hybrid DFT (HSE06) run on ZrGa2-type TiAl₂ (remark: without LO-TO splitting) finished: ω_max(Γ) = 355 cm^-1
WC run on rock-salt TaC [Fm-3m] (remark: without LO-TO splitting) finished: ω_max(Γ) = 554 cm^-1